Computed values

Q: What does r²SCAN + spin-orbit coupling give for holes in Sr3As2 (Pnma) (remark: The undoped crystal's own electrons and holes change the coefficient by 10 μV/K or more up to 10¹⁸ per cm³ at 900 K, and the second set's often at heavier doping and lower temperature too. Those values hang on the gap, and on giving electrons and holes the same relaxation time. r2SCAN usually makes a gap too narrow)?
A: The thermopower at 300 K for a doping level of 1e+18 cm⁻³ is 494 μV/K, the thermopower at 300 K for a doping level of 1e+19 cm⁻³ is 301 μV/K, the thermopower at 300 K for a doping level of 1e+20 cm⁻³ is 143 μV/K and the thermopower at 300 K for a doping level of 1e+21 cm⁻³ is 52 μV/K.

Q: What does HSE06 + spin-orbit coupling give for holes in alpha-BaZn2As2?
A: The thermopower at 300 K for a doping level of 1e+18 cm⁻³ is 362 μV/K, the thermopower at 300 K for a doping level of 1e+19 cm⁻³ is 183 μV/K, the thermopower at 300 K for a doping level of 1e+20 cm⁻³ is 75 μV/K and the thermopower at 300 K for a doping level of 1e+21 cm⁻³ is 25 μV/K.